Simulation summary

- monoclinic Br$_{6}$KMn$_{2}$Tl in C2/c: r²SCAN+U+rVV10 electrons per atom (filled shells, K 3p) 6.0, band centre from the valence band top (filled shells, K 3p) -12.52 eV, electrons per atom (filled shells, Tl 6s) 1.9, band centre from the valence band top (filled shells, Tl 6s) -3.33 eV, electrons per atom (filled shells, Tl 6p) 0.9, electrons per atom (filled shells, Mn 3d) 5.2
- orthorhombic In$_{6}$LaPd$_{6}$ in Immm: DFT (r2SCAN) electrons per atom (filled shells, In 5s) 1.1, band centre from the Fermi level (filled shells, In 5s) -5.67 eV, electrons per atom (filled shells, In 5p) 1.9, band centre from the Fermi level (filled shells, In 5p) -3.25 eV
- orthorhombic RuSi$_{3}$Y$_{3}$ in Pnma: DFT (r2SCAN) electrons per atom (filled shells, Y 4d) 2.1, band centre from the Fermi level (filled shells, Y 4d) -2.18 eV, electrons per atom (filled shells, Ru 4d) 7.5, band centre from the Fermi level (filled shells, Ru 4d) -2.07 eV, electrons per atom (filled shells, Si 3p) 2.9, band centre from the Fermi level (filled shells, Si 3p) -2.74 eV
- monoclinic AgBiBr$_{6}$Li$_{2}$ in C2: r²SCAN+rVV10 electrons per atom (filled shells, Ag 4d) 9.9, band centre from the valence band top (filled shells, Ag 4d) -2.05 eV, electrons per atom (filled shells, Bi 6s) 2.0, band centre from the valence band top (filled shells, Bi 6s) -9.73 eV, electrons per atom (filled shells, Bi 6p) 2.0, electrons per atom (filled shells, Br 4p) 5.5
- monoclinic C$_{12}$H$_{14}$Br$_{2}$SiZr in C2/c: r²SCAN+rVV10 electrons per atom (filled shells, Zr 4d) 2.5, electrons per atom (filled shells, Si 3p) 1.9, electrons per atom (filled shells, C 2p) 3.2, electrons per atom (filled shells, H 1s) 0.7, band centre from the valence band top (filled shells, H 1s) -5.46 eV, electrons per atom (filled shells, Br 4p) 5.4
- triclinic Al$_{8}$Fe$_{3}$Mg$_{9}$O$_{48}$Si$_{12}$ in P1: r²SCAN+U electrons per atom (filled shells, O 2p) 5.2, band centre from the valence band top (filled shells, O 2p) -4.23 eV
- TiTaC in C2/m: DFT (r2SCAN) electrons per atom (filled shells, Ti 3d) 2.8, band centre from the Fermi level (filled shells, Ti 3d) -1.89 eV, electrons per atom (filled shells, Ta 5d) 3.8, band centre from the Fermi level (filled shells, Ta 5d) -2.57 eV, electrons per atom (filled shells, C 2p) 3.3, band centre from the Fermi level (filled shells, C 2p) -3.97 eV
- Tl2Mg(SeO4)2·6H2O in P21/c: DFT (r2SCAN) electrons per atom (filled shells, Se 4p) 1.4, band centre from the valence band top (filled shells, Se 4p) -5.24 eV, electrons per atom (filled shells, O 2p) 5.0, band centre from the valence band top (filled shells, O 2p) -2.88 eV
- Ca6PdAu5 in Cmmm: DFT (r2SCAN) electrons per atom (filled shells, Pd 4d) 9.7, band centre from the Fermi level (filled shells, Pd 4d) -2.70 eV, electrons per atom (filled shells, Au 5d) 9.8, band centre from the Fermi level (filled shells, Au 5d) -4.81 eV
- monoclinic Ba$_{3}$FeO$_{9}$Sb$_{2}$ in C2/m: r²SCAN+U electrons per atom (filled shells, Ba 5p) 5.9, band centre from the Fermi level (filled shells, Ba 5p) -11.95 eV, electrons per atom (filled shells, Fe 3d) 6.1, band centre from the Fermi level (filled shells, Fe 3d) -3.68 eV, electrons per atom (filled shells, Sb 5s) 0.7, band centre from the Fermi level (filled shells, Sb 5s) -9.67 eV
- CoSc2IrO8 in Cmmm: r²SCAN+U electrons per atom (filled shells, Co 3d) 6.8, band centre from the Fermi level (filled shells, Co 3d) -5.04 eV, electrons per atom (filled shells, Sc 3d) 1.1, band centre from the Fermi level (filled shells, Sc 3d) -3.31 eV, electrons per atom (filled shells, Ir 5d) 5.9, band centre from the Fermi level (filled shells, Ir 5d) -5.60 eV
- triclinic Bi$_{3}$F$_{17}$Sr$_{4}$ in P1: DFT (r2SCAN) electrons per atom (filled shells, Bi 6s) 1.9, band centre from the valence band top (filled shells, Bi 6s) -6.95 eV, electrons per atom (filled shells, Bi 6p) 0.9, band centre from the valence band top (filled shells, Bi 6p) -4.03 eV, electrons per atom (filled shells, F 2p) 5.7, band centre from the valence band top (filled shells, F 2p) -2.51 eV
- orthorhombic Am$_{2}$CeO$_{4}$ in Pbam: r²SCAN+U electrons per atom (filled shells, Ce 5d) 1.2, band centre from the Fermi level (filled shells, Ce 5d) -4.98 eV, electrons per atom (filled shells, Ce 4f) 1.2, band centre from the Fermi level (filled shells, Ce 4f) -0.60 eV, electrons per atom (filled shells, Am 6d) 1.1, band centre from the Fermi level (filled shells, Am 6d) -4.66 eV
- orthorhombic Co$_{3}$LaP$_{2}$ in Pmmn: DFT (r2SCAN) electrons per atom (filled shells, La 5d) 2.5, band centre from the Fermi level (filled shells, La 5d) -3.30 eV, electrons per atom (filled shells, La 4f) 0.3, band centre from the Fermi level (filled shells, La 4f) -1.97 eV, electrons per atom (filled shells, Co 3d) 7.9, band centre from the Fermi level (filled shells, Co 3d) -1.99 eV
- hexagonal MgS in P6$_{3}$mc: DFT (r2SCAN) electrons per atom (filled shells, S 3p) 5.5, band centre from the valence band top (filled shells, S 3p) -1.29 eV
- RbTlO in C2/m: r²SCAN+rVV10 electrons per atom (filled shells, O 2p) 5.0, band centre from the valence band top (filled shells, O 2p) -1.87 eV